Computed values

## TlSbP2S6 in P21, interstitial H, in the growth that favours it most
r2SCAN+rVV10 with HSE06 band edges results
remark: further charges may be stable
formation energy in the +1 charge state with the Fermi level at the valence band maximum: -0.12 eV
formation energy in the -1 charge state with the Fermi level at the valence band maximum: 2.98 eV

## ZrMo2O8 (zirconium molybdate) in C2/m, Zr on the Mo site (Zr_Mo), in the growth that favours it most
r2SCAN+rVV10 with HSE06 band edges results
formation energy in the +1 charge state with the Fermi level at the valence band maximum: 2.79 eV
formation energy in the -1 charge state with the Fermi level at the valence band maximum: 6.36 eV

## Cd3Te2Se in Cc, Te on the Se site (Te_Se), in the growth that favours it most
r2SCAN+rVV10 with HSE06 band edges results
formation energy in the 0 charge state with the Fermi level at the valence band maximum: 0.04 eV

## Sr3GeO in Pnma, substitutional As on the Ge site (As_Ge), in the growth that favours it most
r2SCAN+rVV10 with HSE06 band edges results
remark: further charges may be stable
formation energy in the 0 charge state with the Fermi level at the valence band maximum: 0.54 eV